DFT results

YGa (space group Cmcm, no. 63), uniaxial [100] strain of +2%, laterally clamped; r2SCAN; average nearest-neighbor distance 2.844 Å; minimum distance from Ga to its nearest neighbors 2.608 Å; maximum first-shell bond length around gallium 2.608 Å
ErGa (100) surface (space group Cmcm, no. 63), film thickness 4.3 Å; PBEsol; average nearest-neighbor distance 2.658 Å; film thickness (nucleus to nucleus) 2.474 Å; minimum nearest-neighbour distance 2.447 Å
Mo2Te8TiW (space group Imm2, no. 44), +2.4% strain along the [010] axis, no transverse cell relaxation; r²SCAN+rVV10; average nearest-neighbor distance 2.735 Å; minimum distance from Mo to its nearest neighbors 2.732 Å; maximum first-shell bond length around molybdenum 2.738 Å
MnFeNiGa (110) surface (space group F$\bar{4}$3m, no. 216), film thickness 8.0 Å; PBEsol (remark: doubtful); average nearest-neighbor distance 2.392 Å; film thickness (nucleus to nucleus) 6.341 Å; minimum nearest-neighbour distance 2.333 Å